We ran r²SCAN on CsRbZn2P2 (P-3m1) and found that its cell volume V is 163.3 Å³ and its number of formula units Z is 1.

When TaWGe₂Si₂ (Cm) is calculated with MACE-MPA-0 (machine-learned potential), the cell volume V (24 atoms) is 357.3 Å³.

We ran r²SCAN on Au₇Sb₃ (Immm) and found that its cell volume V (Z = 2) is 436.4 Å³.

When SrTa₂Se₄ (Pbcm) is calculated with r2SCAN+rVV10, the cell volume V is 657.4 Å³ and the number of formula units Z is 4.

We ran HSE06 on Ag2GeTe3 (Cmc21) and found that its cell volume V (Z = 4) is 758.1 Å³ and its volume per atom is 31.59 Å³.

When WIr8Tl (Cmmm) is calculated with r²SCAN, the cell volume V (Z = 4) is 650.4 Å³ and the volume per atom is 16.26 Å³.

When Pb4HgSnS6 (P-3m1) is calculated with PET-OMat-S (machine-learned potential), the cell volume V (Z = 1) is 309.1 Å³ and the volume per atom is 25.76 Å³.

When NaMgHBr2 (Pmmm) is calculated with GGA-PBE, the cell volume V (5 atoms) is 110.6 Å³ and the volume per atom is 22.12 Å³.

We ran mBEEF on Ir2CoPtGe4Si4 (P2/m) and found that its cell volume V is 184.9 Å³ and its number of atoms in the cell is 12.

We ran r2SCAN+rVV10 on CrTa₂S₆ (C2/m) and found that its cell volume V (Z = 2) is 357.3 Å³.

We ran GGA-PBE on CeNi₂Bi₂ (C2/m) and found that its cell volume V (10 atoms) is 221.5 Å³.

We ran r²SCAN on diopside (CaMgSi₂O₆) and found that its cell volume V (Z = 4) is 438.0 Å³ and its volume per atom is 10.95 Å³.

When Pd₃PtSb₄ (C2/m) is calculated with OFR2, the cell volume V is 325.6 Å³, the number of atoms in the cell is 16 and the volume per atom is 20.35 Å³.

When ordered K₀.₅Na₀.₅P₃ (P1) is calculated with r²SCAN, the cell volume V is 632.4 Å³, the number of atoms in the cell is 24 and the volume per atom is 26.35 Å³.

We ran GGA-PBEsol on Mg₃La (I4/mmm) and found that its cell volume V is 423.0 Å³, its number of formula units Z is 4 and its volume per atom is 26.43 Å³.

When Cd₃Y₆Al₂In (Immm) is calculated with HSE06, the cell volume V (24 atoms) is 608.0 Å³ and the volume per atom is 25.33 Å³.

We ran PET-OMat-S (machine-learned potential) on Ag₃Cr₃SeS₂Te₃ (Cm) and found that its cell volume V is 540.9 Å³ and its number of formula units Z is 2.

When WRh₃ (P6₃/mmc) is calculated with GGA-PBE, the cell volume V (8 atoms) is 114.8 Å³.

When Ca₂SmIr (Cmcm) is calculated with SevenNet-0 (machine-learned potential), the cell volume V (Z = 4) is 480.6 Å³.

We ran r2SCAN+rVV10 on CsP3O8 (P-1) and found that its cell volume V (24 atoms) is 391.0 Å³ and its volume per atom is 16.29 Å³.

We ran PBE+D3(BJ) on TaWS2Se2 (P3m1) and found that its cell volume V (6 atoms) is 115.8 Å³.

When FeInF3 (I4/mcm) is calculated with r2SCAN+U, the cell volume V is 292.8 Å³ and the number of formula units Z is 4.

When NbRu₂Zn (Fm3̄m) is calculated with r²SCAN, the cell volume V (Z = 4) is 232.0 Å³.

When lime (CaO) is calculated with rigid-ion Morse (force field), the cell volume V is 108.9 Å³, the number of atoms in the cell is 8 and the volume per atom is 13.61 Å³.